r²SCAN+rVV10 gives LiEuInS3 (space group Cmcm) a cell volume (24 atoms) of 518.6 Å³. vdW-DF-cx predicts that BiK (space group P4/mmm) has a unit cell volume of 65.98 Å³ and a number of formula units Z of 1. PET-MAD-S 1.6+D3(BJ) (machine-learned potential) predicts that Cl5Cs2GeI (space group I4mm) has a cell volume (18 atoms) of 570.1 Å³ and a volume per atom of 31.67 Å³. DFT (r2SCAN) gives O2TeY2 (space group Amm2) a cell volume V of 204.2 Å³ and a number of formula units Z of 2.